Calculated properties

tetragonal Ag₂BeGeS₄ [#82], V_S center by r2SCAN with HSE06 band edges → emission FWHM at room temperature for electron capture in charge state +2 0.46 eV
cubic rubidium sodium rhodium fluoride Rb₂NaRhF₆ [#225] by PET-OMat-S+D3(BJ) (machine-learned potential) → wavenumber of the lowest-lying optical phonon at the Brillouin zone centre (negative if imaginary) 69.19 cm⁻¹